First-principles data

formula  symmetry  functional  cell volume V [Å³]  number of atoms in the cell
Pt2CuAl6  P-3m1  PET-OMAD-S (machine-learned potential)  149.9  9